A Nb vacancy in Nb2Ir2GaSb [No. 122] (in the growth that favours it most) was studied in r2SCAN with HSE06 band edges, where its defect formation energy of the +1 charge state for EF at the valence band edge equals 2.75 eV, its defect formation energy of the 0 charge state for EF at the valence band edge equals 3.33 eV, its defect formation energy of the -1 charge state for EF at the valence band edge equals 3.98 eV, its defect formation energy of the -2 charge state for EF at the valence band edge equals 4.64 eV and its defect formation energy of the -3 charge state for EF at the valence band edge equals 5.45 eV.
Within r2SCAN with HSE06 band edges, a Zn-on-Ga antisite in defect chalcopyrite ZnGa2Se4 [No. 82] (site 2b at 0 0 0.5, in the growth that favours it most) (remark: further charges may be stable) is found to have a defect formation energy of the +1 charge state for EF at the valence band edge of 1.50 eV, a defect formation energy of the 0 charge state for EF at the valence band edge of 0.95 eV and a defect formation energy of the -1 charge state for EF at the valence band edge of 1.44 eV.
Within r2SCAN with HSE06 band edges, a H interstitial in Ag7PS6 [No. 198] (in the growth that favours it most) is found to have a defect formation energy of the +1 charge state for EF at the valence band edge of -0.13 eV and a defect formation energy of the -1 charge state for EF at the valence band edge of 2.83 eV.
Within r2SCAN with HSE06 band edges, Zn on Mg's site in rock-salt MgS [Fm-3m] (in the growth that favours it most) is found to have a defect formation energy of the +2 charge state for EF at the valence band edge of 0.90 eV, a defect formation energy of the +1 charge state for EF at the valence band edge of 0.59 eV, a defect formation energy of the 0 charge state for EF at the valence band edge of 0.75 eV, a defect formation energy of the -1 charge state for EF at the valence band edge of 4.62 eV and a defect formation energy of the -2 charge state for EF at the valence band edge of 8.98 eV.